DFT results

Formula & Space group & Method & Result \\
\hline
Sc3Hf5 & Pmm2 & DFT (r2SCAN) & Hf–Hf nearest-neighbor distance 3.12 Å; Sc–Hf nearest-neighbor distance 3.14 Å; Sc–Sc nearest-neighbor distance 3.17 Å \\
(NO₂)RhF₆ & P2/m, #10 & r2SCAN+rVV10 & N–O nearest-neighbor distance 1.12 Å; Rh–F nearest-neighbor distance 1.83 Å \\
Cs₂Pb₂USe₆ & C2/m, #12 & r2SCAN+rVV10 & U–Se nearest-neighbor distance 2.69 Å; Pb–Se nearest-neighbor distance 3.03 Å; Cs–Se nearest-neighbor distance 3.57 Å \\
AlPSe & C2/m, #12 & r2SCAN+rVV10 & Al–P nearest-neighbor distance 2.33 Å; Al–Se nearest-neighbor distance 2.41 Å \\
Ti₅FeRu₄ & P4/mmm, #123 & DFT (r2SCAN) & Ti–Fe nearest-neighbor distance 2.60 Å; Ti–Ru nearest-neighbor distance 2.64 Å \\
Au4InGa2 & R-3m & DFT (r2SCAN) & Au–Ga nearest-neighbor distance 2.56 Å; Au–Au nearest-neighbor distance 2.85 Å; Au–In nearest-neighbor distance 2.85 Å \\
TaCuZn & I4mm & DFT (r2SCAN) & Cu–Zn nearest-neighbor distance 2.53 Å; Ta–Cu nearest-neighbor distance 2.74 Å \\
xenon(IV) fluoride (XeF₄) & P2₁/c, #14 & r2SCAN+rVV10 & Xe–F nearest-neighbor distance 1.96 Å \\
Ca₂Ag₃Al & Fmmm, #69 & DFT (r2SCAN) & Ag–Al nearest-neighbor distance 2.61 Å; Ca–Ag nearest-neighbor distance 3.23 Å \\
BaIn₄Te₇ & Pmn2₁, #31 & r2SCAN+rVV10 & In–Te nearest-neighbor distance 2.76 Å; Ba–Te nearest-neighbor distance 3.62 Å \\
Ba₂PdZn₆ & P3̄m1, #164 & DFT (r2SCAN) & Pd–Zn nearest-neighbor distance 2.58 Å; Ba–Zn nearest-neighbor distance 3.34 Å \\
cubic lutetium sesquioxide & - & DFT (r2SCAN) & Lu–O nearest-neighbor distance 2.19 Å \\